1. cubic BaCu3Ti4O12 (space group #204): DFT-HSE06 theoretical band gap 3.2 eV